Calculated properties

Calculations on ordered Cs0.5K2.5As (P3m1, no. 156) (on the lattice of CsK5P2) with r²SCAN yield a mean distance to the nearest neighbour of 3.358 Å and a mean distance from the As site to its 11 nearest neighbours of 3.568 Å.
Calculations on LuPd2Sn (Fm-3m, no. 225) (on the lattice of ScPd2Sn) with r²SCAN yield a mean distance to the nearest neighbour of 2.832 Å and a mean distance from the Lu site to its 8 nearest neighbours of 2.832 Å.
Calculations on the (101) face of VMoTaO6 (P-421m, no. 113) (8.3 Å film) with r²SCAN yield a mean distance to the nearest neighbour of 1.856 Å, a distance between the film's outermost nuclei of 7.684 Å and a shortest distance between two atoms of 1.801 Å.
With HSE06, we obtain for the (11-20) face of ordered Mg0.5Cd0.25Hg0.25Te (P3m1, no. 156) (9.2 Å film) a mean distance to the nearest neighbour of 2.758 Å, a distance between the film's outermost nuclei of 7.398 Å and a shortest distance between two atoms of 2.714 Å.